Computed values

compound  symmetry  theory  remark  result
film of Ho(10-10) on ZnSnF6(01-12)  -  r2SCAN+rVV10  -  shortest nearest-neighbour distance across the interface 2.09 angstrom; interfacial dipole energy -2.89 eV
Co-Cu-Sn compound CoCuSn2  I-4m2  hybrid DFT (HSE06)  doubtful: the run may have ended in a false, metastable or unconverged electronic or spin state  lowest optical-branch frequency at the BZ center (negative for an imaginary mode) 47.47 cm-1
Ag4RuO5 (silver ruthenium oxide)  P-1  DFT (r2SCAN)  -  calculated E_g^dir 0.41 eV
AuV2O6 (gold vanadium oxide)  C2/c  hybrid DFT (HSE06)  -  highest Au on-site moment magnitude within atom-centered spheres 0.44 Bohr magnetons
Zr2TiFe4As4 (zirconium titanium iron arsenide)  Pm  DFT (r2SCAN)  -  Zr 4d PDOS at E_F (states/eV/Zr atom) 0.43; Ti 3d PDOS at E_F (states/eV/Ti atom) 0.68; Fe 3d PDOS at E_F (states/eV/Fe atom) 0.49; As 4s PDOS at E_F (states/eV/As atom) 0.008; As 4p PDOS at E_F (states/eV/As atom) 0.088
chalcopyrite BeSiAs2  I-42d  DFT (r2SCAN)  -  main component V_zz of the EFG tensor at Be 0.00 ×10²¹ V/m²; main component V_zz of the EFG tensor at Si 0.103 ×10²¹ V/m²; EFG asymmetry parameter η at the Si site 0.00; main component V_zz of the EFG tensor at As -17.3 ×10²¹ V/m²; EFG asymmetry parameter η at the As site 0.71; magnitude of e²qQ/h at the As site 130 MHz
Ba2SbBr  R-3m  AFQMC  -  atomisation energy per atom 3.771 eV per atom
RbAuBr3 (rubidium gold bromide)  C2/m  r2SCAN+rVV10  -  ΔH_f -0.96 eV per atom